DFT results

## Ni6GeSi in P4/mmm, tetragonal
r2SCAN results
mean atoms-in-molecules (AIM) basin volume for Ni: 10.5 Å3
mean atoms-in-molecules (AIM) basin volume for Ge: 12.2 Å3
mean atoms-in-molecules (AIM) basin volume for Si: 10.7 Å3

## CoRuP in Pnma, orthorhombic
r2SCAN results
mean atoms-in-molecules (AIM) basin volume for Co: 9.3 Å3
mean atoms-in-molecules (AIM) basin volume for Ru: 13.5 Å3
mean atoms-in-molecules (AIM) basin volume for P: 11.9 Å3

## CaMg4Si3 in P4/mmm, tetragonal
r2SCAN results
mean atoms-in-molecules (AIM) basin volume for Ca: 15.6 Å3
mean atoms-in-molecules (AIM) basin volume for Mg: 7.0 Å3
mean atoms-in-molecules (AIM) basin volume for Si: 42.4 Å3

## Zr2NbAl in P4/mmm, tetragonal
r2SCAN results
mean atoms-in-molecules (AIM) basin volume for Zr: 17.5 Å3
mean atoms-in-molecules (AIM) basin volume for Nb: 22.8 Å3
mean atoms-in-molecules (AIM) basin volume for Al: 22.0 Å3

## Zr(O2)(SO4) in Pnma, orthorhombic
r2SCAN results
mean atoms-in-molecules (AIM) basin volume for Zr: 9.7 Å3
mean atoms-in-molecules (AIM) basin volume for S: 3.4 Å3
mean atoms-in-molecules (AIM) basin volume for O: 15.1 Å3

## KInP2O7 in P2_1/c, monoclinic
r2SCAN results
mean atoms-in-molecules (AIM) basin volume for K: 20.5 Å3
mean atoms-in-molecules (AIM) basin volume for In: 11.2 Å3
mean atoms-in-molecules (AIM) basin volume for P: 2.8 Å3
mean atoms-in-molecules (AIM) basin volume for O: 16.5 Å3

## LiY(CN2)2 in Pbcn, orthorhombic
r2SCAN results
mean atoms-in-molecules (AIM) basin volume for Li: 3.7 Å3
mean atoms-in-molecules (AIM) basin volume for Y: 12.9 Å3
mean atoms-in-molecules (AIM) basin volume for C: 6.9 Å3
mean atoms-in-molecules (AIM) basin volume for N: 18.6 Å3

## Gd3ONSe2 in C2/m
r2SCAN results
mean atoms-in-molecules (AIM) basin volume for Gd: 16.8 Å3
mean atoms-in-molecules (AIM) basin volume for O: 14.3 Å3
mean atoms-in-molecules (AIM) basin volume for N: 17.8 Å3
mean atoms-in-molecules (AIM) basin volume for Se: 33.8 Å3

## Mg5Au6Al in Immm
r2SCAN results
mean atoms-in-molecules (AIM) basin volume for Mg: 5.7 Å3
mean atoms-in-molecules (AIM) basin volume for Au: 28.5 Å3
mean atoms-in-molecules (AIM) basin volume for Al: 7.5 Å3

## Sc3AlGe2 in Immm, orthorhombic
r2SCAN results
mean atoms-in-molecules (AIM) basin volume for Sc: 12.2 Å3
mean atoms-in-molecules (AIM) basin volume for Al: 17.1 Å3
mean atoms-in-molecules (AIM) basin volume for Ge: 30.9 Å3

## TlCaMnCl6 in P-3, trigonal
r2SCAN+U+rVV10 results
mean atoms-in-molecules (AIM) basin volume for Tl: 25.5 Å3
mean atoms-in-molecules (AIM) basin volume for Ca: 13.3 Å3
mean atoms-in-molecules (AIM) basin volume for Mn: 11.4 Å3
mean atoms-in-molecules (AIM) basin volume for Cl: 31.9 Å3

## Rb6AuBr2Cl3 in C2/m
r2SCAN+rVV10 results
mean atoms-in-molecules (AIM) basin volume for Rb: 29.2 Å3
mean atoms-in-molecules (AIM) basin volume for Au: 51.3 Å3
mean atoms-in-molecules (AIM) basin volume for Br: 48.0 Å3
mean atoms-in-molecules (AIM) basin volume for Cl: 40.5 Å3